Computed values

compound, space group, system, functional, remark, result
amorphous HfO2, -, Si on Hf's site, hybrid DFT (HSE06), this method missed its lab check; a learned potential made the glass, "1σ site-to-site variation in the vertical trap level above E_V, charge state change +1 to 0 0.50 eV; 1σ site-to-site variation in the vertical trap level above E_V, charge state change -2 to -1 0.50 eV"
Mg₂ZnSnF₈, "Cmmm, no. 65", -, DFT (r2SCAN), -, principal component of the electric field gradient at the magnesium site 1.26 ×10²¹ V/m²; electric field gradient asymmetry η at the magnesium nucleus 0.53; absolute value of eQV_zz/h at the magnesium nucleus 6.07 MHz; Mg NQR frequency ν_NQR (highest line) 1.73 MHz; principal component of the electric field gradient at the zinc site 2.28 ×10²¹ V/m²; electric field gradient asymmetry η at the zinc nucleus 0.87
V8CrTa, C2/m, -, DFT (PBEsol), without LO-TO splitting, maximum zone-center phonon frequency (no LO-TO splitting) 275 cm^-1
Li₂TaNbO₆, "Amm2, no. 38", (001) in-plane biaxial strain of +1%, AM05, -, total energy per atom referenced to zero strain 1.061 meV atom⁻¹; mean in-plane stress σ_∥ (positive = tensile) 1.319 GPa
Pm-3m Sc3InN(100) on F-43m BAs(110), -, -, r²SCAN+rVV10 with HSE06 band edges, this method failed a lab check: a barrier's change between two metals on one substrate, n-SBH 1.45 eV; p-SBH 0.301 eV
Sn₂IF₃ (172), "Cmcm, no. 63", "top layer Sn₀.₅I₀.₅ (out of Sn₂IF₃), then Sn₁.₅I₀.₅F₃ (out of Sn₂IF₃) and Sn₂IF₃, from the bulk band edges", hybrid DFT (HSE06), -, valence band maximum below the vacuum level 5.98 eV
Zn₂WO₄, "C2/c, no. 15", "Cl(O) center, frac. coords [0.15, 0.29, 0.68], Wyckoff symbol 8f", r²SCAN with HSE06 band edges, further charges may be stable, number of unpaired electrons in the +1 charge state 0.00; number of unpaired electrons in the 0 charge state 1; number of unpaired electrons in the -1 charge state 0.00
germanium monosulfide, "P2₁/m, no. 11", Ge(S) center, r²SCAN+rVV10 with HSE06 band edges, "further charges may be stable; The perfect crystal gains by a distortion that a defect or a carrier set off in another calculation, so it is probably unstable at 0 K, and these numbers are for the undistorted form", ε(0/-1) − E_v 0.16 eV; E_c − ε(0/-1) 0.31 eV; ε(-1/-2) − E_v 0.25 eV; E_c − ε(-1/-2) 0.22 eV
Ba₂MoO₃F₄, "Cc, no. 9", -, DFT (r2SCAN), signs depend on the cell's orientation, linear EO (Pockels) coefficient r13 4.51 pm/V; linear EO (Pockels) coefficient r11 -3.97 pm/V; linear EO (Pockels) coefficient r42 1.97 pm/V; linear EO (Pockels) coefficient r62 -0.57 pm/V
Ca₃P₄, "Fdd2, no. 43", at a temperature of 600 K, DFT (r2SCAN), -, median mean free path of heat carriers 14 nm; median velocity of the phonons responsible for heat conduction 3.4 km/s; median lifetime of heat-carrying phonons 3.9 ps
YZrIn₂, "P4/mmm, no. 123", -, DFT (r2SCAN), -, ⟨ε_2^inter⟩ (800–2500 nm) 21
Li₃Au₅, "Cmmm, no. 65", -, DFT (r2SCAN), -, unscreened plasma energy of the conduction electrons 6.12 eV; minimum Drude plasma frequency over polarization directions 5.57 eV; plasmonic figure of merit −ε′/ε″ at 633 nm 1.7; α_s (opaque sample) 24 %; visible light transmittance of a 10 nm film 38 %; bandwidth of hyperbolic dispersion 0.00 eV
La₄Mg₃Ir₂, "P2/m, no. 10", -, DFT (r2SCAN), -, colour parameter L* 79; a* value -3; b* 7; CIELAB chroma C* 7
ScTe₂, "Immm, no. 71", -, r²SCAN+rVV10, -, 3d orbital population per Sc atom (occupied states) 1.8; band center ε_3d − E_F of occupied Sc states -2.02 eV; 5s orbital population per Te atom (occupied states) 1.8; band center ε_5s − E_F of occupied Te states -10.96 eV; 5p orbital population per Te atom (occupied states) 4.4; band center ε_5p − E_F of occupied Te states -2.59 eV
LiCu₃HfS₄, "P4̄3m, no. 215", -, DFT (r2SCAN), -, energy offset between the first and second valence bands 0.00 eV
potassium tetraamidozincate, "P1̄, no. 2", -, DFT (r2SCAN), -, hole effective mass at 11° from the normal to the ac plane 0.81 m_0; effective mass of holes at an angle of 17° to [101̄] 4.9 m_0; effective mass of holes at an angle of 13° to [101] 15 m_0